Calculations on monoclinic LiW8Si16N32 (space group Cm, monoclinic) with DFT-r2SCAN yield a net moment of 0.00 μB/formula unit.
With DFT-HSE06, we obtain for Sc2SiO5 (space group P-1) a M_tot of 0.00 μB per formula unit.
Calculations on rhombohedral CaCu3TiTc3O12 (space group R-3, rhombohedral) with r²SCAN+U (remark: the magnetic order is undecided) yield a net moment per formula unit of 0.00 μB.
With r²SCAN+rVV10, we obtain for cubic magnesium stannide a net magnetic moment of 0.00 μB per formula unit.
With DFT-r2SCAN, we obtain for monoclinic Pt5Cu (space group C2/m, monoclinic) a total spin moment per formula unit of 0.00 μB.
With r²SCAN+rVV10, we obtain for orthorhombic In5P3S2Br2 (space group Imm2, orthorhombic) a net magnetisation per formula unit of 0.00 Bohr magnetons.
Calculations on Pd2MnGa (space group Fm-3m) with DFT (LDA) (remark: another spin order may be lower) yield a total magnetic moment per formula unit of 4.02 μB.
Calculations on orthorhombic Cu3SF (space group P2_12_12_1, orthorhombic) with r²SCAN+rVV10 yield a total magnetic moment per formula unit of 0.00 μB.
With r²SCAN+rVV10, we obtain for hexagonal LuAuIn (space group P-62m, hexagonal) a total spin moment of 0.00 μB/formula unit.
Calculations on tetragonal CrPt6In (space group P4/mmm, tetragonal) with PBEsol+SOC yield a M_tot of 2.30 μB per formula unit.
With DFT-HSE06, we obtain for rhombohedral Bi2FeAlSe6 (space group R3, rhombohedral) (remark: another spin order may be lower) a net moment per formula unit of 5.00 μB.
Calculations on orthorhombic VSeF2 (space group Pmmn, orthorhombic) with r²SCAN+U+rVV10 yield a magnetic moment per formula unit of 0.00 μB.
With DFT (LDA), we obtain for orthorhombic MgRhCd (space group Cmcm, orthorhombic) a magnetic moment per formula unit of 0.00 μB.
With DFT-HSE06, we obtain for rhombohedral Sc2SiTe (space group R-3m, rhombohedral) a total spin moment of 0.00 μB per formula unit.
With DFT-r2SCAN, we obtain for HfWTc2 (space group Fm-3m) a net magnetisation per formula unit of 0.00 Bohr magnetons.
Calculations on trigonal CaBe2P2 (space group P-3m1, trigonal) with DFT-PBE yield a total spin moment of 0.00 μB per formula unit.
With DFT-r2SCAN, we obtain for orthorhombic IrNi6Cu2Ag3 (space group Immm, orthorhombic) (remark: another spin order may be lower) a net magnetic moment of 4.03 μB/formula unit.
With DFT-r2SCAN, we obtain for rhombohedral NaLi4H5 (space group R-3m, rhombohedral) a net magnetisation per formula unit of 0.00 Bohr magnetons.
With DFT-r2SCAN, we obtain for orthorhombic CsHgSb (space group Pbca, orthorhombic) a net magnetisation per formula unit of 0.00 Bohr magnetons.
With DFT-r2SCAN, we obtain for triclinic CeBi2NpO8 (space group P-1, triclinic) a total spin moment of 1.00 μB per formula unit.
With DFT-r2SCAN, we obtain for tetragonal Fe4N (tetrairon nitride) (space group P-4m2, tetragonal) a total magnetic moment of 0.00 μB/formula unit.
Calculations on CoMnF6 (space group P2/c) with r²SCAN+U yield a net moment of 0.00 μB/formula unit.
With vdW-DF-cx, we obtain for hexagonal FeTaP2I2 (space group P-6m2, hexagonal) (remark: another spin order may be lower) a total magnetic moment of 1.27 μB/formula unit.
With WC, we obtain for tetragonal Li2CoSe2 (space group P-4m2, tetragonal) (remark: not the ground state) a total magnetic moment of 2.65 μB/formula unit.